Calculated properties

When AgCu5Sn2 (space group Pmm2, no. 25) is calculated with r2SCAN, the unit-cell volume is 119.5 Å³ and the number of formula units Z is 1.

When LaSbTe (space group Pnma, no. 62) is calculated with PBE, the unit cell volume is 382.3 Å³ and the number of atoms in the cell is 12.

When GeSiW (space group I4mm, no. 107) is calculated with PET-OMAD-S (machine-learned potential), the cell volume V (Z = 2) is 84.83 Å³.

When AlAsSeZn (space group R3m, no. 160) is calculated with r2SCAN+rVV10, the unit cell volume (hexagonal axes) is 270.7 Å³ and the number of formula units Z is 3.

We ran rVV10 on InMg2Sc (space group P4/mmm, no. 123) and found that its unit cell volume is 88.82 Å³ and its number of atoms in the cell is 4.

When In2SnS (space group Pmm2) is calculated with r2SCAN, the volume of the conventional unit cell is 124.7 Å³ and the number of atoms in the cell is 4.

We ran HSE06+D3 on Br2Ti (space group Cm, no. 8) and found that its unit-cell volume (Z = 2) is 136.1 Å³.

When CInMo2 (space group P-6m2, no. 187) is calculated with r2SCAN, the unit-cell volume (Z = 1) is 57.54 Å³.

When FePrSi (space group P4/nmm, no. 129) is calculated with r2SCAN, the unit cell volume is 120.4 Å³ and the number of atoms in the cell is 6.

When CdHg2ZnTe4 (space group Cm) is calculated with PBEsol, the cell volume V is 525.5 Å³ and the number of formula units Z is 2.

We ran PBEsol on Ge3N8Si3 (space group P-6, no. 174) and found that its unit cell volume is 159.1 Å³, its number of atoms in the cell is 14 and its volume per atom is 11.36 Å³.

We ran GFN1-xTB (tight binding) on InN (space group P63/mmc) and found that its conventional cell volume (4 atoms) is 60.73 Å³.

When InN5Sc4 (space group C2/m, no. 12) is calculated with PBEsol, the unit cell volume (20 atoms) is 228.6 Å³.

We ran r2SCAN+rVV10 on Cl4F2NbRb2 (space group C2/m, no. 12) and found that its unit cell volume is 454.3 Å³ and its number of formula units Z is 2.

We ran r2SCAN on O4Sc2Sr (space group Fd-3m, no. 227) and found that its unit cell volume (56 atoms) is 792.9 Å³.

We ran HSE06 on Ga2In3P7Tl2 (space group R3m, no. 160) and found that its unit-cell volume (hexagonal axes, Z = 3) is 1032 Å³.